Computed values

monoclinic AgMgSe₂O₆ in C2/m by r²SCAN => stiffness coefficient c11 42.4 GPa, stiffness coefficient c12 35.8 GPa, stiffness coefficient c13 31.2 GPa, stiffness coefficient c22 187 GPa, stiffness coefficient c23 57.0 GPa, stiffness coefficient c33 95.0 GPa